With r2SCAN+U, we obtain for InCrVF<sub>6</sub> (No. 149) a mean spins with what they induce (Cr) of 3 μB and a mean spins with what they induce (V) of 3 μB.